Calculated properties

Calculations on BaF6Zn in R-3m with r2SCAN+SOC yield a magnetocrystalline anisotropy energy per unit volume of -0.012 MJ/m³ and an E_MCA of -0.0087 meV per magnetic atom.